Computed values

Compound & Space group & Method & Largest shear thickness coupling k2 [%] & Largest clamped film e31f [C/m²] & Largest harvesting figure [GPa] \\
\hline
orthorhombic La$_{2}$TeO$_{6}$ & P2$_{1}$2$_{1}$2$_{1}$ & DFT-r2SCAN & 0.6 & 0.33 & 0.9 \\
rhombohedral Ni$_{2}$FeSbO$_{6}$ & R3 & r2SCAN+U and HSE06 & 3.0 & 0.55 & 2.7 \\
orthorhombic Zn$_{3}$Ti$_{2}$O$_{7}$ & Cmc2$_{1}$ & DFT-r2SCAN & 27.4 & 3.40 & 13.8 \\
InGeSbO6 & P42nm & DFT-r2SCAN & 0.2 & 0.17 & 0.26 \\
tetragonal Nb$_{2}$NiRuSn$_{2}$ & I$\bar{4}$2d & DFT-r2SCAN & 5.6 & 1.41 & 6.2 \\
cubic Si$_{3}$As$_{4}$ & P$\bar{4}$3m & DFT-r2SCAN & 0.7 & 0.23 & 0.43 \\
GeNb2O6 & Cc & DFT-r2SCAN & 2.6 & 0.82 & 2.2 \\
hexagonal KCd(CO$_{3}$)F & P$\bar{6}$c2 & DFT-r2SCAN & 1.5 & 0.23 & 0.67 \\
rhombohedral Ba$_{3}$SrMg$_{2}$Te$_{2}$O$_{12}$ & R3m & DFT-r2SCAN & 0.2 & 0.16 & 0.19 \\
cubic MgNbRuIn & F$\bar{4}$3m & DFT-r2SCAN & 23.1 & 3.41 & 22.1 \\